{"compound": "Ag1 Se2 Tm1", "space_group": "P2_12_12_1", "system": "XPS Tm 3d signal, reference: thulium, in space group 194", "method": "r2SCAN", "binding energy shift [eV]": 1.55, "initial state part of the shift [eV]": 0.25, "screening part of the shift [eV]": 1.30}